DFT results

* Ga2Al2As3Sb (R3m): DFT (PBEsol) unit cell volume (hexagonal axes) 580.6 Å³, number of formula units Z 3, volume per atom 24.19 Å³